Computed values

DFT-PBEsol predicts that orthorhombic MgSnS3 (Pnma) has a volume of the unit cell of 405.3 Å³ and a number of atoms in the cell of 20.
DFT (r2SCAN) predicts that orthorhombic Mg5Rh14B10 (Fmmm) has a volume of the unit cell (Z = 4) of 1458 Å³.
rVV10 predicts that monoclinic HfZrTaSe6 (Cm) has a volume of the unit cell (18 atoms) of 445.2 Å³ and a volume per atom of 24.74 Å³.
r²SCAN50 gives Ag2Zn2AlGaTe6 (P1) a volume of the unit cell of 355.6 Å³ and a number of formula units Z of 1.
DFT-PBEsol predicts that PtSb2 (Fm-3m) has a volume of the unit cell of 280.2 Å³ and a number of formula units Z of 4.
MACE-MPA-0 (machine-learned potential) predicts that Si4CGe3 (Amm2) has a volume of the unit cell (Z = 2) of 297.4 Å³.
DFT-PBEsol gives MgBeO2 (P3m1) a volume of the unit cell (Z = 1) of 37.70 Å³ and a volume per atom of 9.425 Å³.
DFT (r2SCAN) gives monoclinic GeSi7C2 (Cm) a volume of the unit cell of 328.0 Å³ and a number of formula units Z of 2.